Simulation summary

Cu (Fm3̄m)
functional: revPBE
conventional cell volume: 49.57 Å³
number of atoms in the cell: 4
volume per atom: 12.39 Å³